Within r2SCAN+rVV10, Pnma CaSnO3(001) on R3m BaTiO3(11-20) is found to have a work of separation of 2.78 J/m^2, a minimum interfacial distance of 2.04 Å and an interface dipole barrier of 0.43 eV.
HfB$_{2}$(11$\bar{2}$0) on a Cu$_{2}$ZnGeSe$_{4}$(001) substrate was studied in r2SCAN+rVV10 (remark: this method failed a lab check: work of separation), where its work of separation equals 2.17 J/m^2.
Ba$_{2}$ZnN$_{2}$(001) on a LiF(100) substrate was studied in r2SCAN+rVV10, where its work of separation equals 0.52 J/m^2, its minimum interfacial distance equals 2.15 Å and its interface dipole barrier equals -0.20 eV.
Within r2SCAN+rVV10, Ti$_{3}$B$_{4}$(001) on a RbLaO$_{2}$(0001) substrate (remark: this method failed a lab check: work of separation) is found to have a work of separation of 0.237 J/m^2.
Within r2SCAN+rVV10, Pnma ZrPtGe(001) on I4/mmm Ca4Sb2O(001) (remark: this method failed a lab check: work of separation) is found to have a work of separation of 1.47 J/m^2.
Within r2SCAN+rVV10, IrO$_{2}$(100) on a BaF$_{2}$(110) substrate (remark: this method failed a lab check: work of separation) is found to have a work of separation of 0.960 J/m^2.
Within r2SCAN+rVV10, HoTl(111) on a Zn(0001) substrate is found to have a work of separation of 1.78 J/m^2, a minimum interfacial distance of 2.75 Å and a ΔΦ (HoTl relative to Zn) of -1.26 eV.
MgO(100) on a Ca$_{2}$Si(100) substrate was studied in r2SCAN+rVV10, where its work of separation equals 0.51 J/m^2, its minimum interfacial distance equals 2.37 Å and its interface dipole barrier equals -0.51 eV.
Ir$_{2}$Si(001) on a PdSi(101) substrate was studied in r2SCAN+rVV10, where its work of separation equals 3.13 J/m^2, its minimum interfacial distance equals 2.28 Å and its ΔΦ (Ir$_{2}$Si relative to PdSi) equals 0.420 eV.
Within r2SCAN+rVV10, Ta(100) on a LuMg(100) substrate is found to have a work of separation of 2.84 J/m^2, a minimum interfacial distance of 2.94 Å and a ΔΦ (Ta relative to LuMg) of 0.65 eV.
Within r2SCAN+rVV10, hexagonal C(0001) on a PtCoO$_{2}$(0001) substrate is found to have a work of separation of 1.40 J/m^2, a minimum interfacial distance of 2.19 Å and a ΔΦ (C relative to PtCoO$_{2}$) of -1.01 eV.
Ni$_{5}$Ge$_{3}$(100) on a TmMg(110) substrate was studied in r2SCAN+rVV10, where its work of separation equals 3.61 J/m^2, its minimum interfacial distance equals 2.48 Å and its ΔΦ (Ni$_{5}$Ge$_{3}$ relative to TmMg) equals 1.00 eV.
PdSi(011) on a Ti$_{2}$Se(010) substrate was studied in r2SCAN+rVV10, where its work of separation equals 2.88 J/m^2, its minimum interfacial distance equals 2.47 Å and its ΔΦ (PdSi relative to Ti$_{2}$Se) equals 1.09 eV.
Within r2SCAN+rVV10, Rh(001) on N-terminated ε-Fe2N-structured Ta$_{2}$N(11$\bar{2}$1) (remark: this method failed its lab check) is found to have a work of separation of 3.69 J/m^2, a work of adhesion (capped at twice the metal surface energy) of 3.69 J/m^2 and a contact angle of 79 degrees.
Ni$_{3}$Sn$_{4}$(100) on a CaZn$_{2}$As$_{2}$(10$\bar{1}$1) substrate was studied in r2SCAN+rVV10 (remark: this method failed a lab check: work of separation), where its work of separation equals 1.48 J/m^2.
Within r2SCAN+rVV10, ErMg(110) on a SrCaGe(001) substrate (remark: this method failed a lab check: work of separation) is found to have a work of separation of 1.23 J/m^2.
Within r2SCAN+rVV10, P-1 Ca2V2O7(101) on Pna21 ZnSiN2(010) is found to have a work of separation of 1.28 J/m^2, a minimum interfacial distance of 1.68 Å and an interface dipole barrier of -0.605 eV.
TaN(10$\bar{1}$0) (P$\bar{6}$m2) on a tetragonal GeO$_{2}$(100) substrate was studied in r2SCAN+rVV10 (remark: this method failed a lab check: work of separation), where its work of separation equals 1.28 J/m^2.
MgO(100) on a TlSe(211) substrate was studied in r2SCAN+rVV10, where its work of separation equals 0.444 J/m^2, its minimum interfacial distance equals 2.45 Å and its interface dipole barrier equals -0.752 eV.
Within r2SCAN+rVV10, TaN(10$\bar{1}$0) (P$\bar{6}$m2) on a ZnSnSb$_{2}$(100) substrate (remark: this method failed a lab check: work of separation) is found to have a work of separation of 0.28 J/m^2.
I41/amd YSi2(001) on Cmcm InPO4(010) was studied in r2SCAN+rVV10 (remark: this method failed a lab check: work of separation), where its work of separation equals 1.57 J/m^2.
PtSn(10$\bar{1}$0) on an AgGaS$_{2}$(101) substrate was studied in r2SCAN+rVV10 (remark: this method failed a lab check: work of separation), where its work of separation equals 1.10 J/m^2.
Within r2SCAN+rVV10, HfTe$_{2}$(0001) on a NaH(100) substrate (remark: this method failed a lab check: work of separation) is found to have a work of separation of 0.24 J/m^2.
BaO(100) on a ZnP$_{2}$(001) substrate was studied in r2SCAN+rVV10, where its work of separation equals 0.60 J/m^2, its minimum interfacial distance equals 1.90 Å and its interface dipole barrier equals -1.82 eV.
Within r2SCAN+rVV10, GaP(110) on a CsICl$_{2}$(01$\bar{1}$2) substrate is found to have a work of separation of 0.61 J/m^2, a minimum interfacial distance of 2.19 Å and an interface dipole barrier of -0.38 eV.
Within r2SCAN+rVV10, Fm-3m Rh(111) on I4/mmm WSi2(001) is found to have a work of separation of 5.18 J/m^2, a minimum interfacial distance of 2.27 Å and a ΔΦ (Rh relative to WSi$_{2}$) of 0.61 eV.
Within r2SCAN+rVV10, Y$_{2}$SiO$_{5}$(20$\bar{1}$) on a Lu$_{2}$SiO$_{5}$(20$\bar{1}$) substrate is found to have a work of separation of 2.66 J/m^2, a minimum interfacial distance of 2.13 Å and an interface dipole barrier of -0.331 eV.
TiO$_{2}$(100) (P4$_{2}$/mnm) on a LiTaO$_{3}$(11$\bar{2}$0) substrate was studied in r2SCAN+rVV10, where its work of separation equals 2.58 J/m^2, its minimum interfacial distance equals 1.86 Å and its interface dipole barrier equals 0.334 eV.
Within r2SCAN+rVV10, Al(111) on rock salt-structured NaF(001) (remark: this method failed a lab check: a work of adhesion's change between two substrates) is found to have a work of separation of 0.290 J/m^2, a work of adhesion (capped at twice the metal surface energy) of 0.286 J/m^2 and a contact angle of 136 degrees.
FeNi$_{3}$(111) on a Sb$_{2}$Te(0001) substrate was studied in r2SCAN+rVV10, where its work of separation equals 1.73 J/m^2, its minimum interfacial distance equals 2.56 Å and its ΔΦ (FeNi$_{3}$ relative to Sb$_{2}$Te) equals 0.81 eV.
Within r2SCAN+rVV10, F-43m BeSe(100) on Pbam Pb3O4(100) is found to have a work of separation of 1.34 J/m^2, a minimum interfacial distance of 1.49 Å and an interface dipole barrier of 0.21 eV.
Within r2SCAN+rVV10, Al(111) on a WSi$_{2}$(101) substrate, coincidence cell 3 is found to have a work of separation of 2.25 J/m^2, a minimum interfacial distance of 2.43 Å and a ΔΦ (Al relative to WSi$_{2}$) of -1.13 eV.